DFT results

Zr4FeAl (space group P4/mcc); r²SCAN + SOC; magnetic anisotropy constant: -0.53 MJ/m³; magnetic anisotropy energy: -0.40 meV per magnetic atom